Compound  Symmetry  Case  Method  Remark  Result
Ba5SSe4  Immm  -  PBEsol  doubtful  effective mass of electrons 0.41 m_0
P2₁ HfZrO₄ (102) [ferroelectric hafnia (210)] with a Pbcn MgNb₂O₆ (100) overlayer  -  -  r2SCAN+rVV10 with HSE06 band edges  -  VBO (MgNb₂O₆ relative to HfZrO₄) -0.541 eV; CBO (MgNb₂O₆ relative to HfZrO₄) -1.08 eV
Y2CoSn6  Cmmm  -  r2SCAN  -  first-neighbor distance r(Co–Sn) 2.65 Å; shortest Sn–Sn bond length 2.93 Å; first-neighbor distance r(Y–Sn) 3.16 Å
FeTi₄  I4/m, tetragonal  biaxially strained by -0.8% in the (001) plane  r2SCAN  -  DOS near E_F (about ±0.2 eV) 1.217 states/eV per atom; energy difference ΔE with respect to the unstrained lattice 1.637 meV/atom; average in-plane stress (tensile positive) -2.083 GPa
Cu(H3PO4)2(H2PO4)2  P-1  -  r2SCAN+rVV10  -  magnetic moment per atom 0.00 μB/atom
Ge4SeS3  P-1  -  r2SCAN+rVV10  without LO-TO splitting  top zone-centre optical mode 324 cm-1
PdO2  P-3m1  -  HSE06  -  theoretical energy gap 2.43 eV
Ru₂Se₇Sr₃  I4/mmm, tetragonal  -  GAM  -  enthalpy of formation -0.56 eV per atom